{"formula": "InAlB2N4", "sg": "Pm", "xc": "PBEsol", "wavenumber of the lowest-lying optical phonon at the Brillouin zone centre (negative if imaginary) [cm-1]": 143.4, "orientationally averaged electronic relative permittivity ε_r,∞": 5.927, "direction-averaged CLTE at 300 K [ppm/K]": 4.859, "mode-averaged Grüneisen parameter at T = 300 K": 1.281, "heat capacity C_p at 300 K [J/(mol K)]": 116.08, "entropy (298.15 K) [J/(mol K)]": 84.16}
{"formula": "Y2Hf2O7", "sg": "C2/m", "xc": "PBEsol", "wavenumber of the lowest-lying optical phonon at the Brillouin zone centre (negative if imaginary) [cm-1]": 62.55, "direction-averaged CLTE at 300 K [ppm/K]": 0.667, "mode-averaged Grüneisen parameter at T = 300 K": 0.094, "heat capacity C_p at 300 K [J/(mol K)]": 216.1, "entropy (298.15 K) [J/(mol K)]": 243.1}
{"formula": "monoclinic CoAs2", "xc": "r2SCAN", "wavenumber of the lowest-lying optical phonon at the Brillouin zone centre (negative if imaginary) [cm-1]": 105.2, "direction-averaged CLTE at 300 K [ppm/K]": 7.894, "mode-averaged Grüneisen parameter at T = 300 K": 1.369, "heat capacity C_p at 300 K [J/(mol K)]": 68.46, "entropy (298.15 K) [J/(mol K)]": 77.85, "measured": "standard entropy = 92.9 J/(mol K) (298 K)"}
{"formula": "MgBeGe2As4", "sg": "I-4", "xc": "PBEsol", "wavenumber of the lowest-lying optical phonon at the Brillouin zone centre (negative if imaginary) [cm-1]": 73.06, "direction-averaged CLTE at 300 K [ppm/K]": 4.974, "mode-averaged Grüneisen parameter at T = 300 K": 0.579, "heat capacity C_p at 300 K [J/(mol K)]": 179.04, "entropy (298.15 K) [J/(mol K)]": 240.00}